Calculated properties

triclinic TiTcO4 (space group P1, no. 1) was studied in r2SCAN+U, where its volume of the conventional unit cell equals 236.4 Å³, its number of formula units Z equals 4 and its volume per atom equals 9.850 Å³. Within PBE+D3, monoclinic V6O13 (space group C2/m, no. 12) is found to have a volume of the unit cell (38 atoms) of 434.7 Å³. Within DFT (PBE), tetragonal TaNb2 (space group I4/mmm, no. 139) is found to have a cell volume (6 atoms) of 108.8 Å³. Within r2SCAN+U, KSrCoF6 (space group P-1) is found to have a unit cell volume (18 atoms) of 248.0 Å³. B2 YIr was studied in BLYP, where its volume of the conventional unit cell (Z = 1) equals 42.00 Å³ and its volume per atom equals 21.00 Å³. orthorhombic BaU2O6 (space group Pbcn, no. 60) was studied in r2SCAN+U, where its conventional cell volume (36 atoms) equals 605.9 Å³ and its volume per atom equals 16.83 Å³. Within HSE06 hybrid DFT, Sn3S2I2 (space group C2/m) is found to have a unit cell volume of 490.8 Å³ and a number of atoms in the cell of 14. Within DFT (PBE), monoclinic Ti3VSi4 (space group Pm, no. 6) is found to have a unit cell volume (Z = 1) of 116.0 Å³. Within r2SCAN meta-GGA, Zr2CrNiIr2Al2 (space group P-4m2) is found to have a conventional cell volume (8 atoms) of 124.6 Å³ and a volume per atom of 15.57 Å³. orthorhombic ScTiNi4Al2 (space group Amm2, no. 38) was studied in SevenNet-0 (machine-learned potential), where its conventional cell volume (16 atoms) equals 224.2 Å³ and its volume per atom equals 14.01 Å³. monoclinic CaCoF4 (space group C2/c, no. 15) was studied in PBE+U, where its volume of the unit cell (24 atoms) equals 310.1 Å³. hexagonal BeSiN2 (space group P-6m2, no. 187) was studied in DFT-LDA, where its cell volume equals 36.99 Å³, its number of atoms in the cell equals 4 and its volume per atom equals 9.246 Å³. monoclinic Zn2Hg2SeTe3 (space group Cm, no. 8) was studied in DFT (PBEsol), where its unit cell volume equals 475.9 Å³ and its number of formula units Z equals 2. Within r2SCAN+rVV10, trigonal CoTe3 (space group P-31m, no. 162) is found to have a unit-cell volume (8 atoms) of 200.2 Å³ and a volume per atom of 25.03 Å³. rhombohedral IrRhNi2Al4 (space group R-3m, no. 166) was studied in r2SCAN meta-GGA, where its conventional cell volume (hexagonal axes, Z = 3) equals 304.5 Å³ and its volume per atom equals 12.69 Å³. Within r2SCAN+rVV10, tetragonal Sn2SbO6 (space group P4_2/mnm, no. 136) is found to have a cell volume (18 atoms) of 225.0 Å³ and a volume per atom of 12.50 Å³. Li2Tl2STe2Se (space group C2) was studied in HSEsol, where its unit-cell volume equals 453.5 Å³ and its number of atoms in the cell equals 16. monoclinic KVMoO6 (space group Cm, no. 8) was studied in r2SCAN+rVV10, where its unit cell volume (18 atoms) equals 244.8 Å³. Within DFT (PBE), ferroelectric Sn2P2S6 is found to have a volume of the conventional unit cell of 507.6 Å³ and a number of atoms in the cell of 20. monoclinic Sc4Ga3AlN8 (space group Cm, no. 8) was studied in DFT (PBEsol), where its cell volume equals 325.7 Å³ and its number of atoms in the cell equals 32. cubic NbCo4Al (space group F-43m, no. 216) was studied in SG4, where its unit cell volume equals 282.2 Å³ and its number of formula units Z equals 4. tetragonal AgIF4 (space group I4/mcm, no. 140) was studied in r2SCAN+rVV10, where its volume of the conventional unit cell (Z = 4) equals 386.6 Å³. Within vdW-DF-cx, vacancy-ordered double perovskite Cs2TeBr6 (space group Fm-3m) is found to have a unit cell volume (Z = 4) of 1286 Å³ and a volume per atom of 35.72 Å³. SiP (space group R-3m) was studied in PBEsol+D3(BJ), where its unit-cell volume (hexagonal axes, Z = 6) equals 224.3 Å³ and its volume per atom equals 18.69 Å³.